DFT results

SmRu2P2 (I4/mmm) by DFT (r2SCAN) -> volume 16.0 Å³/atom
barium palladium silicide Ba4Pd4Si3 (C2/c, No. 15) by DFT (r2SCAN) -> volume 26.3 Å³/atom